Simulation summary

According to DFT (r2SCAN), CaLaSi₂ (calcium lanthanum silicide) (No. 26) has a shortest Si–Si bond length of 2.47 Å, a shortest Ca–Si distance of 3.13 Å and a shortest La–Si distance of 3.13 Å.

At the r2SCAN + spin-orbit coupling level, the V-Cr-Rh compound VCrRh (No. 129) shows a V orbital moment for magnetization along the c axis of -0.002 Bohr magnetons and an orbital moment μ_L of Rh for spins parallel to the a axis of -0.009 Bohr magnetons.

At the DFT (r2SCAN) level, CaPdUSe₃ (calcium palladium uranium selenide) (No. 11) shows a U spin moment magnitude (with SOC) of 2.08 Bohr magnetons and a total spin moment M_spin with spin–orbit coupling (SOC) of 2.20 μB per formula unit.

According to DFT (r2SCAN), La3CoWO6S3 (P63/m) has a W 5d orbital occupancy per atom of 3.0, an occupied W 5d band center relative to the valence band maximum of -5.80 eV, an O 2p orbital occupancy per atom of 4.8, an occupied O 2p band center relative to the valence band maximum of -3.71 eV, a S 3p orbital occupancy per atom of 4.6 and an occupied S 3p band center relative to the valence band maximum of -2.62 eV.

At the DFT (PBEsol) level, BaTeI (No. 71) (remark: doubtful) shows a mean clamped-ion dielectric constant of 5.316 and a mean long-wavelength refractive index of 2.306.

At the r2SCAN+U level, Ba2Cu2FeF12 (P-1) shows a calculated band gap of 0.1 eV.

At the PET-MAD-S 1.6+D3(BJ) (machine-learned potential) level, LiZnCl₃ (lithium zinc chloride) (No. 36) (remark: without LO-TO splitting) shows an ω_max(Γ) of 332 cm-1.

At the r2SCAN+rVV10 level, rhombohedral Al₂O₃(0001) covered by Nb₂GaC(0001) shows a shortest interatomic distance across the interface of 2.59 Å and an interfacial dipole of 1.65 eV.

According to r2SCAN + spin-orbit coupling, NbRb₅S₄F₂ (No. 38) has an energy separation of the spin-split valence bands of 0.00 meV and a CB spin splitting of 0.00 meV.

At the DFT (r2SCAN) level, amorphous Ta46Ti44Ni10 (remark: a learned potential made the glass; some cells are partly ordered) shows a harmonic heat capacity at 500 K of 0.222 J/(g K) and a harmonic heat capacity at 600 K of 0.223 J/(g K).

At the DFT (r2SCAN) level, the Mn-Fe-Co compound Mn₆Fe₂Co (No. 11) shows an electric field gradient V_zz at Co of -0.82 ×10²¹ V/m², a (V_xx − V_yy)/V_zz at the Co site of 0.25, an unsigned quadrupole coupling constant (QCC) of Co of 8.28 MHz and a highest Co NQR frequency of 1.76 MHz.

According to DFT (r2SCAN), KVO₂(SO₄)·H₂O (No. 19) has a ΔH_f of -1.8 eV per atom.